First-principles data

Task: estimate the r²SCAN result for CP2Ta4 [No. 189].
Answer: colour CIELAB (L*) 77, colour CIELAB (a*) 0.00, colour CIELAB (b*) 2 and colour CIELAB (C*) 2

Task: estimate the r²SCAN+rVV10 result for Y2In3NpTe6 [C2/m].
Answer: field gradient Vzz (Y) -0.60 ×10²¹ V/m² and field gradient's asymmetry (Y) 0.29

Q: What does r²SCAN+rVV10 give for C5H4NI [No. 43]?
A: The elastic constant (C44) is 0.1 GPa, the elastic constant (C55) is 5.1 GPa and the elastic constant (C66) is 1.7 GPa.

Q: What does r²SCAN give for AgHf4HgN2 [No. 164] (periodic 2/2 multilayer)?
A: The formation energy is -1.00 eV per atom.

Task: estimate the r²SCAN+rVV10 result for Pnma SrSnO3(001) on F-43m BP(110).
Answer: work of separation 2.68 J/m², shortest distance across 1.45 Å and interface dipole -1.39 eV

Q: What does r²SCAN give for Pt2Sn2Sr [No. 129]?
A: The mean Bader basin volume (Sr) is 19.2 Å³, the mean Bader basin volume (Pt) is 27.2 Å³ and the mean Bader basin volume (Sn) is 21.2 Å³.

Task: estimate the r²SCAN result for Tl3U [No. 221].
Answer: reflectance (450 nm) 61 %, reflectance (550 nm) 69 %, reflectance (633 nm) 72 % and reflectance (650 nm) 72 %

Task: estimate the HSE06+SOC result for conduction electrons in BiNSr4Te [No. 107].
Answer: Seebeck coefficient at 600 K (doping 1e+18 per cm³) -455 μV/K, Seebeck coefficient at 600 K (doping 1e+19 per cm³) -262 μV/K and Seebeck coefficient at 600 K (doping 1e+20 per cm³) -104 μV/K

Q: What does r²SCAN+rVV10 give for SnO2(110) covered by Rb2S5(001)?
A: The work of separation is 0.850 J/m², the shortest distance across is 2.55 Å and the interface dipole is -2.90 eV.

Task: estimate the PET-MAD-S 1.6 (machine-learned potential) result for Cd5MgS6 [No. 21].
Answer: shear modulus (Hill average) 15.83 GPa, Young's modulus (Hill average) 43.67 GPa, Poisson's ratio (Hill average) 0.380, longitudinal speed of sound in a polycrystal 4.337 km/s, transverse speed of sound in a polycrystal 1.911 km/s and elastic Debye temperature 220.1 K

Q: What does HSE give for Cr4PuS8 [No. 166]?
A: The calculated least direct gap is 0.25 eV.

Task: estimate the HSE06+SOC result for electrons in Ag3TaTe2Se2 [Cmm2].
Answer: highest power factor over relaxation time (300 K) 12 ×10¹⁰ W/(m K² s), highest power factor over relaxation time (600 K) 19 ×10¹⁰ W/(m K² s) and highest power factor over relaxation time (900 K) 21 ×10¹⁰ W/(m K² s)

Q: What does G₀W₀@r²SCAN give for Ge3NaP3 [No. 26] (at the r2SCAN geometry)?
A: The calculated least direct gap is 2.31 eV.

Task: estimate the r²SCAN result for Ba3Ag4Al4 [Cmcm].
Answer: electrons per atom (filled shells, Ba 5p) 6.0, band centre from the Fermi level (filled shells, Ba 5p) -14.33 eV, electrons per atom (filled shells, Ag 4d) 9.8, band centre from the Fermi level (filled shells, Ag 4d) -5.40 eV, electrons per atom (filled shells, Al 3p) 2.8 and band centre from the Fermi level (filled shells, Al 3p) -2.58 eV

Task: estimate the r²SCAN result for In3Rh2Zr3 [No. 189].
Answer: formation energy -0.70 eV per atom

Q: What does r²SCAN with HSE06 band edges give for an YTe/SiGe(110) Schottky junction (remark: this method failed its lab check)?
A: The electron barrier is 0.80 eV and the hole barrier is 0.24 eV.

Task: estimate the r²SCAN+U result for BaO16Ti8 [No. 15].
Answer: mean Bader charge (Ba) 1.73 e, mean Bader charge (Ti) 2.31 e and mean Bader charge (O) -1.26 e

Q: What does r²SCAN+rVV10 shifted to the HSE06 gap give for Al2GaSb3 [No. 9]?
A: The calculated onset above band gap is 0.29 eV, the onset of direct absorption at 10 per μm is 2.39 eV, the direct absorption at 589 nm is 2.8 per μm and the efficiency of an ideal solar cell 0.5 μm thick by direct absorption is 20.4 %.

Task: estimate the r²SCAN+rVV10 result for Br2Cl6Hg2PdRb2 [No. 12].
Answer: nearest neighbours (Pd–Cl) 2.31 Å, nearest neighbours (Hg–Cl) 2.36 Å, nearest neighbours (Hg–Br) 2.46 Å and nearest neighbours (Rb–Cl) 3.33 Å

Q: What does r²SCAN+rVV10 give for C7H14Br2O3 [No. 31]?
A: The electrons per atom (filled shells, C 2p) is 2.8, the band centre from the valence band top (filled shells, C 2p) is -4.46 eV, the electrons per atom (filled shells, H 1s) is 0.7, the band centre from the valence band top (filled shells, H 1s) is -4.57 eV, the electrons per atom (filled shells, O 2p) is 4.5 and the band centre from the valence band top (filled shells, O 2p) is -3.12 eV.

Task: estimate the HSE06+SOC result for conduction electrons in Mg(BH4)2 (magnesium tetrahydridoborate) [No. 102].
Answer: Seebeck coefficient at 600 K (doping 1e+18 per cm³) -521 μV/K, Seebeck coefficient at 600 K (doping 1e+19 per cm³) -325 μV/K and Seebeck coefficient at 600 K (doping 1e+20 per cm³) -146 μV/K

Q: What does r²SCAN give for ScRhPt2 [P4/mmm] (+2% uniaxial strain along [100])?
A: The lowest optical phonon at the zone centre (negative if imaginary) is 116.3 cm⁻¹.

Q: What does r²SCAN give for LiO2Ti [No. 141]?
A: The formation energy is -2.87 eV per atom.

Task: estimate the GGA-PBEsol result for BaMg2O3 [No. 164].
Answer: lowest optical phonon at the zone centre (negative if imaginary) 75.28 cm⁻¹, mean electronic relative permittivity 4.231 and long-wavelength refractive index (mean over directions) 2.057

Q: What does r²SCAN+rVV10 give for As3Sb [No. 160]?
A: The permittivity at 633 nm (ε1) is 8.0 and the permittivity at 633 nm (ε2) is 31.

Q: What does r²SCAN give for Ni2SiTa3(100) [No. 227] (outermost layer half a layer of Si, subsurface 2 Ni)?
A: The outer atoms move out from slab middle (Si) is -0.20 Å.

Q: What does r²SCAN+SOC give for Tl2Se3 [C2/c] (remark: The undoped crystal's own electrons and holes change the coefficient by 10 μV/K or more up to 10¹⁸ per cm³ at 600 K and up to 10¹⁹ at 900 K, and the second set's often at heavier doping and lower temperature too. Those values, of which some even have their sign reversed, hang on the gap, and on giving electrons and holes the same relaxation time. r2SCAN usually makes a gap too narrow. HSE06 gives these bands a gap of 0.97 eV)?
A: The undoped Seebeck coefficient (600 K) is -447 μV/K and the undoped Seebeck coefficient (900 K) is -345 μV/K.

Q: What does r²SCAN give for Ni6SnTe2 [No. 107]?
A: The electrons per atom (filled shells, Te 5s) is 1.8, the band centre from the Fermi level (filled shells, Te 5s) is -12.60 eV, the electrons per atom (filled shells, Te 5p) is 4.3 and the band centre from the Fermi level (filled shells, Te 5p) is -4.64 eV.

Task: estimate the GGA-PBEsol result for cubic hafnium(IV) oxide [No. 225].
Answer: energy relative to the Pca21 structure 51.26 meV/atom

Q: What does r²SCAN+rVV10 give for BaMg2As2(0001) covered by Ga2AsP(100) [zincblende (110)]?
A: The work of separation is 0.89 J/m², the shortest distance across is 2.45 Å and the interface dipole is 1.40 eV.

Q: What does r²SCAN give for the 121Sb Mössbauer spectrum of Li3SbO4 [P2/c]?
A: The isomer shift against InSb (Sb) is 7.87 mm/s, the quadrupole coupling (Sb) is -2.84 mm/s, the field gradient Vzz (Sb) is 6.47 ×10²¹ V/m² and the field gradient's asymmetry (Sb) is 0.43.

Task: estimate the r²SCAN result for BaAgAu4In2 [R-3m].
Answer: mean Bader basin volume (Ba) 27.6 Å³, mean Bader basin volume (Ag) 16.0 Å³, mean Bader basin volume (Au) 25.7 Å³ and mean Bader basin volume (In) 19.8 Å³